DFT results

ScIn22MoSe30S6 (Cm) by r²SCAN+rVV10 -> volume of the unit cell 2984 Å³, number of atoms in the cell 120
Cs₂AgNbSe₄ (No. 70) by r²SCAN+rVV10 -> unit cell volume 2205 Å³, number of formula units Z 8
PdCu₄ (No. 198) by GGA-PBE -> cell volume 264.6 Å³, number of atoms in the cell 20
BaSr₃O₄ (No. 65) by r²SCAN -> volume of the conventional unit cell (16 atoms) 291.2 Å³, volume per atom 18.20 Å³
BeMgSnSiP₄ (No. 82) by r²SCAN -> unit-cell volume 328.6 Å³, number of atoms in the cell 16, volume per atom 20.54 Å³
platinum digermanide (No. 225) by MACE-MPA-0 (machine-learned potential) -> unit cell volume 223.6 Å³, number of formula units Z 4
SrTaNb2O6 (Amm2) by MACE-MPA-0 (machine-learned potential) -> volume of the unit cell 264.1 Å³, number of formula units Z 2
ZrGeS₂Se₂ (No. 164) by rVV10 -> unit-cell volume (Z = 1) 141.2 Å³